Calculated properties

compound	symmetry	system	theory	remark	result	measured
Nb5VMn4	P4/mmm	-	r²SCAN	-	convex hull distance ΔE_hull 88 meV atom⁻¹; E_coh 4.95 eV/atom; total density of states (TDOS) at EF 0.46 per eV per atom; bare Sommerfeld coefficient 10.8 mJ/(mol K²); D_calc 8.40 g/cm^3	-
AuO2Sr	C2/m, monoclinic	-	r²SCAN	-	phonon entropy Sph(50 K) 14.8 J/(mol K); phonon entropy Sph(100 K) 40.0 J/(mol K); phonon entropy Sph(200 K) 81.6 J/(mol K); phonon entropy Sph(298 K) 113.2 J/(mol K); phonon entropy Sph(600 K) 176.4 J/(mol K); phonon entropy Sph(1000 K) 226.0 J/(mol K)	-
Au5Sn with Ni substituted for 4 of the 20 Au atoms	-	-	r²SCAN	it fails the test of stability	excess volume relative to the pure elements -4.61 %; energy of formation ΔEf -0.0006 eV/atom; reaction energy for formation from competing phases 0.0946 eV/atom	-
σ-AlTa2	P42/mnm, tetragonal	-	PBEsol+DMFT at 600 K with a fixed double counting	-	minimum of the magnetic-ion character at the VBM and at the CBM (DMFT, 0 if gapless or if the gap is set by a wide band) 0.00 %; electronic heat capacity coefficient by DMFT 4.62 mJ/(mol K²)	-
LiPaS4Tl	P21/m, monoclinic	-	r²SCAN	-	convex hull distance ΔE_hull 67 meV atom⁻¹; E_coh 4.41 eV/atom; total density of states (TDOS) at EF 0.09 per eV per atom; bare Sommerfeld coefficient 1.54 mJ/(mol K²); D_calc 5.90 g/cm^3; formation energy with SOC -1.279 eV/atom	-
η-Hf3N2	R-3m, rhombohedral	-	r²SCAN, harmonic, at constant volume	-	harmonic vibrational heat capacity at 298 K calculated with r2SCAN 103.5 J/(mol K)	-
Ni6SnSe2	I4mm	(100) surface, 5.5 Å film	PBEsol+DMFT	-	coefficient of the T-linear term in the electronic heat capacity 25.947 mJ/(mol K²)	-
ZrCoSi	Cmcm	-	r²SCAN	-	convex hull distance ΔE_hull 55 meV atom⁻¹; E_coh 5.79 eV/atom; total density of states (TDOS) at EF 0.37 per eV per atom; bare Sommerfeld coefficient 2.64 mJ/(mol K²); D_calc 6.72 g/cm^3	-
AgCu3	P4/mmm, tetragonal	-	r²SCAN	-	convex hull distance ΔE_hull 80 meV atom⁻¹; E_coh 3.56 eV/atom; total density of states (TDOS) at EF 0.28 per eV per atom; bare Sommerfeld coefficient 2.64 mJ/(mol K²); D_calc 9.57 g/cm^3	-
HfIn3Ir2Ti2	Amm2, orthorhombic	-	r²SCAN	-	convex hull distance ΔE_hull 15 meV atom⁻¹; E_coh 5.27 eV/atom; total density of states (TDOS) at EF 0.24 per eV per atom; bare Sommerfeld coefficient 4.48 mJ/(mol K²); D_calc 11.34 g/cm^3; formation energy with SOC -0.627 eV/atom	-
La2BeO4	P21/c	-	a learned potential, harmonic, on a structure that the potential relaxed and DFT didn't	-	edge ratio ν_high/ν_low of the lowest-lying vibrational band gap predicted by an ML potential (1 for a gapless spectrum) 1.09; ZPE (MLIP) 67.4 meV atom⁻¹; vibrational entropy at 298 K by a learned potential 142.8 J/(mol K)	-
MnO8Sn2Sr2	C2/m, monoclinic	-	r²SCAN+U	-	constant-volume heat capacity at 50 K 38 J/(mol K); constant-volume heat capacity at 100 K 100 J/(mol K); constant-volume heat capacity at 200 K 196 J/(mol K); constant-volume heat capacity at 298 K 250 J/(mol K); constant-volume heat capacity at 600 K 302 J/(mol K); constant-volume heat capacity at 1000 K 316 J/(mol K)	-
4Hb-Se2Ta	P63/mmc, hexagonal	-	r²SCAN+rVV10	-	convex hull distance ΔE_hull 9 meV atom⁻¹; E_coh 5.51 eV/atom; total density of states (TDOS) at EF 0.44 per eV per atom; bare Sommerfeld coefficient 3.15 mJ/(mol K²); D_calc 8.51 g/cm^3; formation energy with SOC -0.927 eV/atom	Se2Ta (α): density 8.6 g/cm³
Pd2Al with Ga substituted for 4 of the 8 Al atoms	-	-	r²SCAN	-	excess volume relative to the pure elements -8.45 %; energy of formation ΔEf -0.7456 eV/atom; reaction energy for formation from competing phases 0.0006 eV/atom	-
S8SbTi3	R-3m, rhombohedral	-	r²SCAN+rVV10	-	convex hull distance ΔE_hull 51 meV atom⁻¹; E_coh 4.67 eV/atom; total density of states (TDOS) at EF 0.26 per eV per atom; bare Sommerfeld coefficient 7.3 mJ/(mol K²); D_calc 3.43 g/cm^3; formation energy with SOC -1.153 eV/atom	-
BeO4Y2	Pnma, orthorhombic	-	r²SCAN	-	constant-volume heat capacity at 50 K 16.1 J/(mol K); constant-volume heat capacity at 100 K 47.6 J/(mol K); constant-volume heat capacity at 200 K 98.7 J/(mol K); constant-volume heat capacity at 298 K 126.7 J/(mol K); constant-volume heat capacity at 600 K 158.2 J/(mol K); constant-volume heat capacity at 1000 K 168.0 J/(mol K)	-